KBrF2 (P4/mmm, no. 123) by r2SCAN => volume of the unit cell (4 atoms) 84.96 Å³